Calculated properties

Formula	Space group	System	Theory	Remark	Result
rutile SnO2	P42/mnm	Sb–N complex (Sb_Sn–N_O)	HSE06	-	binding energy Eb (energy released on pairing) for N_O^{0} + Sb_Sn^{+} -> (N_O–Sb_Sn)^{+} 0.09 eV; binding energy Eb (energy released on pairing) for N_O^{-} + Sb_Sn^{+} -> (N_O–Sb_Sn)^{0} 0.82 eV
wurtzite AlN	P63mc	Ca on Al's site next to interstitial H	HSE06	-	binding energy Eb (energy released on pairing) for Fermi level at the valence band maximum 0.63 eV; binding energy Eb (energy released on pairing) for Fermi level in the middle of the gap 1.63 eV; binding energy Eb (energy released on pairing) for Fermi level at the conduction band minimum -0.25 eV; binding energy Eb (energy released on pairing) for neutral pair from neutral constituents 4.68 eV
wurtzite ZnO	P63mc	Li on Zn's site next to interstitial H	r2SCAN	Li_Zn probably holds its hole too weakly here	binding energy Eb (energy released on pairing) for Li_Zn^{-} + H_i^{+} -> (Li_Zn–H_i)^{0} 1.07 eV
rutile GeO2	P42/mnm	Sb on Ge's site next to a vacancy of Ge	HSE06	v_Ge(-4) may not be converged; v_Ge can rearrange into a lower defect	binding energy Eb (energy released on pairing) for Fermi level at the conduction band minimum 1.85 eV
hexagonal BN	-	vacancy–C complex (V_B–C_N)	HSE06	C_N–v_B can rearrange into a lower defect; v_B can rearrange into a lower defect	binding energy Eb (energy released on pairing) for Fermi level in the middle of the gap 1.13 eV
GaN	-	Be–P complex (Be_i–P_N)	HSE06	the host may rearrange around P_N–Be_i(0)	binding energy Eb (energy released on pairing) for P_N^{0} + Be_i^{2+} + 2 e⁻ -> (P_N–Be_i)^{0} 0.32 eV
romarchite (SnO)	-	tin divacancy (V_Sn–V_Sn)	r2SCAN	v_Sn–v_Sn(-4) may not be converged	binding energy Eb (energy released on pairing) for V_Sn^{2-} + V_Sn^{2-} -> (V_Sn–V_Sn)^{4-} -0.47 eV
cubic CaF2	-	fluorine–calcium divacancy (V_F–V_Ca)	HSE06	the host may rearrange around v_Ca(0)	binding energy Eb (energy released on pairing) for neutral pair from neutral constituents 7.02 eV
HfZrO4	Pc	Al on Zr's site next to Ga on Hf's site, an ordered alloy	r2SCAN	the host may rearrange around Al_Zr–Ga_Hf(0)	binding energy Eb (energy released on pairing) for Al_Zr^{0} + Ga_Hf^{0} -> (Al_Zr–Ga_Hf)^{0} 0.63 eV
monoclinic ZrO2	-	N–Al complex (N_O–Al_Zr)	HSE06	the host may rearrange around N_O(+3)	binding energy Eb (energy released on pairing) for Al_Zr^{-} + N_O^{3+} -> (Al_Zr–N_O)^{2+} 2.86 eV
cubic Y2O3	-	vacancy–Ge complex (V_Y–Ge_Y)	PBE0	the host may rearrange around Ge_Y–v_Y(+1)	binding energy Eb (energy released on pairing) for Ge_Y^{+} + V_Y^{0} -> (Ge_Y–V_Y)^{+} 1.18 eV
monoclinic HfO2	-	W–Mg complex (W_Hf–Mg_Hf)	HSE06	-	binding energy Eb (energy released on pairing) for Fermi level in the middle of the gap 1.14 eV; binding energy Eb (energy released on pairing) for neutral pair from neutral constituents 4.81 eV